Calculated properties

* Sr3Hf2TaO9 (P-3m1): SevenNet-0 (machine-learned potential) unit-cell volume 209.4 Å³, number of formula units Z 1, volume per atom 13.96 Å³
* CSi13 (R3): PBEsol unit-cell volume (hexagonal axes, Z = 3) 765.6 Å³
* ErPt4In (F-43m): r²SCAN unit-cell volume (24 atoms) 432.5 Å³
* RbLiMgPo2 (I-4m2): r²SCAN+rVV10 unit-cell volume (10 atoms) 335.9 Å³
* Se2S7 (C2): r²SCAN+rVV10 unit-cell volume (Z = 6) 1611 Å³
* double perovskite tricalcium tungstate: r²SCAN unit-cell volume 256.4 Å³, number of atoms in the cell 20, volume per atom 12.82 Å³
* cubic niobium-tin: LDA unit-cell volume (Z = 2) 142.3 Å³
* γ-Fe2SiO4 (Fd-3m): PET-OMat-S (machine-learned potential) unit-cell volume (Z = 8) 576.7 Å³
* YAl3C3 (P63/mmc): r²SCAN unit-cell volume (Z = 2) 174.7 Å³
* In2GaAs3 (C2221): MACE-MPA-0 (machine-learned potential) unit-cell volume (Z = 4) 664.6 Å³
* CuV4O10 (C2/m): r²SCAN unit-cell volume 360.3 Å³, number of atoms in the cell 30
* Nb5In (P-62m): PET-OMat-S (machine-learned potential) unit-cell volume 114.5 Å³, number of atoms in the cell 6
* GaAl3Sb4 (Amm2): vdW-DF3-opt1 unit-cell volume (16 atoms) 465.8 Å³
* TlTaF8 (C2/m): r²SCAN+rVV10 unit-cell volume (40 atoms) 704.4 Å³
* TiW2Ge6 (C222): r²SCAN unit-cell volume 274.5 Å³, number of atoms in the cell 18
* In2AlGaP2As2 (P2): PET-OMat-S (machine-learned potential) unit-cell volume 199.5 Å³, number of formula units Z 1, volume per atom 24.94 Å³